Computed values

Task: estimate the mBEEF result for a neutral Ge self-interstitial (Ge_{i}) in ordered Cd2Ge0.5Si0.5O4 (P2/m, monoclinic) (28-atom host supercell, chemical potentials taken from the elemental phases) (remark: doubtful: it includes the strain energy of another functional's geometry).
Answer: E_f 5.40 eV